Compound, Space group, Functional, Result
YScIr2Ge4, Immm, r2SCAN, energy above hull 0.0 meV/atom; cohesive energy 5.57 eV/atom; states at Fermi level 0.31 per eV per atom; unenhanced Sommerfeld coefficient 5.84 mJ/(mol K²); density 9.20 g/cm³; formation energy with spin-orbit coupling -0.827 eV/atom
La2Pd4SbP3, P-4m2, r2SCAN, energy above hull 109 meV/atom; cohesive energy 4.67 eV/atom; states at Fermi level 0.54 per eV per atom; unenhanced Sommerfeld coefficient 12.7 mJ/(mol K²); density 7.92 g/cm³; formation energy with spin-orbit coupling -0.972 eV/atom
Ca3PdPt8, R3m, r2SCAN, energy above hull 12 meV/atom; cohesive energy 5.46 eV/atom; states at Fermi level 0.42 per eV per atom; unenhanced Sommerfeld coefficient 11.9 mJ/(mol K²); density 13.69 g/cm³; formation energy with spin-orbit coupling -0.785 eV/atom
YNb2N4, Cmcm, r2SCAN, energy above hull 0.0 meV/atom; cohesive energy 6.62 eV/atom; states at Fermi level 0.18 per eV per atom; unenhanced Sommerfeld coefficient 2.87 mJ/(mol K²); density 6.69 g/cm³
Yb3SbIBr2, P4/mmm, r2SCAN+rVV10, energy above hull 27 meV/atom; cohesive energy 3.71 eV/atom; states at Fermi level 0.10 per eV per atom; unenhanced Sommerfeld coefficient 1.75 mJ/(mol K²); density 6.88 g/cm³; formation energy with spin-orbit coupling -1.678 eV/atom
Ba2NiGa, R3m, r2SCAN+rVV10, energy above hull 44 meV/atom; cohesive energy 3.34 eV/atom; states at Fermi level 0.86 per eV per atom; unenhanced Sommerfeld coefficient 8.08 mJ/(mol K²); density 4.77 g/cm³
La2PtAu, Pmc2_1, r2SCAN, energy above hull 11 meV/atom; cohesive energy 5.32 eV/atom; states at Fermi level 0.81 per eV per atom; unenhanced Sommerfeld coefficient 7.60 mJ/(mol K²); density 10.53 g/cm³; formation energy with spin-orbit coupling -1.074 eV/atom
SrPd3Be2, P6/mmm, r2SCAN, energy above hull 0.0 meV/atom; cohesive energy 4.22 eV/atom; states at Fermi level 0.29 per eV per atom; unenhanced Sommerfeld coefficient 4.08 mJ/(mol K²); density 7.50 g/cm³
Zr2NiAl8, P4/mmm, r2SCAN, energy above hull 19 meV/atom; cohesive energy 4.58 eV/atom; states at Fermi level 0.38 per eV per atom; unenhanced Sommerfeld coefficient 9.9 mJ/(mol K²); density 4.20 g/cm³
Ba2AgGe, P21/m, r2SCAN, energy above hull 78 meV/atom; cohesive energy 3.16 eV/atom; states at Fermi level 0.69 per eV per atom; unenhanced Sommerfeld coefficient 6.48 mJ/(mol K²); density 5.38 g/cm³
Ag3NpCl8, R-3m, r2SCAN+rVV10, energy above hull 26 meV/atom; cohesive energy 3.35 eV/atom; states at Fermi level 0.69 per eV per atom; unenhanced Sommerfeld coefficient 19.6 mJ/(mol K²); density 4.62 g/cm³; formation energy with spin-orbit coupling -1.268 eV/atom
Ba2ScPd4Sb3, P-4m2, r2SCAN, energy above hull 99 meV/atom; cohesive energy 4.12 eV/atom; states at Fermi level 0.48 per eV per atom; unenhanced Sommerfeld coefficient 11.4 mJ/(mol K²); density 7.62 g/cm³; formation energy with spin-orbit coupling -0.902 eV/atom
Ti2PSe2, R-3m, r2SCAN+rVV10, energy above hull 14 meV/atom; cohesive energy 5.06 eV/atom; states at Fermi level 0.40 per eV per atom; unenhanced Sommerfeld coefficient 4.70 mJ/(mol K²); density 4.94 g/cm³
CaCu5P2, Immm, r2SCAN, energy above hull 61 meV/atom; cohesive energy 3.93 eV/atom; states at Fermi level 0.29 per eV per atom; unenhanced Sommerfeld coefficient 5.44 mJ/(mol K²); density 6.11 g/cm³
AgBiPtTe3, Pnma, r2SCAN+rVV10, energy above hull 65 meV/atom; cohesive energy 3.46 eV/atom; states at Fermi level 0.18 per eV per atom; unenhanced Sommerfeld coefficient 2.52 mJ/(mol K²); density 9.10 g/cm³; formation energy with spin-orbit coupling -0.193 eV/atom
Ta5Mo4Pd, P4/mmm, r2SCAN, energy above hull 35 meV/atom; cohesive energy 6.84 eV/atom; states at Fermi level 0.64 per eV per atom; unenhanced Sommerfeld coefficient 15.1 mJ/(mol K²); density 13.9 g/cm³; formation energy with spin-orbit coupling -0.205 eV/atom
Nb5N6, P63/mcm, r2SCAN, energy above hull 0.0 meV/atom; cohesive energy 6.82 eV/atom; states at Fermi level 0.41 per eV per atom; unenhanced Sommerfeld coefficient 10.6 mJ/(mol K²); density 7.45 g/cm³
RhPtZn, Pm, r2SCAN, energy above hull 63 meV/atom; cohesive energy 4.56 eV/atom; states at Fermi level 0.61 per eV per atom; unenhanced Sommerfeld coefficient 4.29 mJ/(mol K²); density 14.31 g/cm³; formation energy with spin-orbit coupling -0.346 eV/atom
MgNiSn2, Cmmm, r2SCAN, energy above hull 87 meV/atom; cohesive energy 3.34 eV/atom; states at Fermi level 0.32 per eV per atom; unenhanced Sommerfeld coefficient 3.00 mJ/(mol K²); density 6.29 g/cm³; formation energy with spin-orbit coupling -0.118 eV/atom
Na2TlCdF8, Pmmm, r2SCAN, energy above hull 50 meV/atom; cohesive energy 3.29 eV/atom; states at Fermi level 0.55 per eV per atom; unenhanced Sommerfeld coefficient 15.5 mJ/(mol K²); density 5.55 g/cm³; formation energy with spin-orbit coupling -2.254 eV/atom
CaWB3, P2_1/m, r2SCAN, energy above hull 0.0 meV/atom; cohesive energy 6.13 eV/atom; states at Fermi level 0.24 per eV per atom; unenhanced Sommerfeld coefficient 2.80 mJ/(mol K²); density 7.44 g/cm³; formation energy with spin-orbit coupling -0.396 eV/atom
Zr4GeAs7, Pm, r2SCAN, energy above hull 7 meV/atom; cohesive energy 4.83 eV/atom; states at Fermi level 0.18 per eV per atom; unenhanced Sommerfeld coefficient 5.2 mJ/(mol K²); density 6.96 g/cm³
Ca2Ag6In, P-3m1, r2SCAN, energy above hull 30 meV/atom; cohesive energy 2.88 eV/atom; states at Fermi level 0.40 per eV per atom; unenhanced Sommerfeld coefficient 8.46 mJ/(mol K²); density 7.17 g/cm³
HfMn4Zn, F-43m, r2SCAN, energy above hull 131 meV/atom; cohesive energy 3.47 eV/atom; states at Fermi level 0.55 per eV per atom; unenhanced Sommerfeld coefficient 7.68 mJ/(mol K²); density 8.73 g/cm³; formation energy with spin-orbit coupling -0.013 eV/atom
rubidium hexaboride (RbB6), Pm-3m, r2SCAN, energy above hull 0.0 meV/atom; cohesive energy 5.42 eV/atom; states at Fermi level 0.19 per eV per atom; unenhanced Sommerfeld coefficient 3.08 mJ/(mol K²); density 3.22 g/cm³
MgRh14Cu, P4/mmm, r2SCAN, energy above hull 45 meV/atom; cohesive energy 5.14 eV/atom; states at Fermi level 1.32 per eV per atom; unenhanced Sommerfeld coefficient 49.9 mJ/(mol K²); density 11.55 g/cm³
GdNi12B6, Cmc2_1, r2SCAN, energy above hull 0.0 meV/atom; cohesive energy 5.50 eV/atom; states at Fermi level 0.44 per eV per atom; unenhanced Sommerfeld coefficient 19.9 mJ/(mol K²); density 8.13 g/cm³
CoNi2AuAl4, R-3m, r2SCAN, energy above hull 74 meV/atom; cohesive energy 4.48 eV/atom; states at Fermi level 0.26 per eV per atom; unenhanced Sommerfeld coefficient 4.88 mJ/(mol K²); density 7.79 g/cm³; formation energy with spin-orbit coupling -0.513 eV/atom
TaMoC, P3m1, r2SCAN, energy above hull 58 meV/atom; cohesive energy 7.48 eV/atom; states at Fermi level 0.34 per eV per atom; unenhanced Sommerfeld coefficient 2.43 mJ/(mol K²); density 12.18 g/cm³; formation energy with spin-orbit coupling -0.412 eV/atom
LuAuSi, P-6m2, r2SCAN, energy above hull 0.0 meV/atom; cohesive energy 4.96 eV/atom; states at Fermi level 0.14 per eV per atom; unenhanced Sommerfeld coefficient 0.99 mJ/(mol K²); density 11.66 g/cm³; formation energy with spin-orbit coupling -0.856 eV/atom
Ba5Sr4In4, Cm, r2SCAN, energy above hull 19 meV/atom; cohesive energy 2.47 eV/atom; states at Fermi level 0.76 per eV per atom; unenhanced Sommerfeld coefficient 23.4 mJ/(mol K²); density 4.34 g/cm³
Ba3As4P, Pnma, r2SCAN+rVV10, energy above hull 92 meV/atom; cohesive energy 3.81 eV/atom; states at Fermi level 0.10 per eV per atom; unenhanced Sommerfeld coefficient 1.92 mJ/(mol K²); density 5.14 g/cm³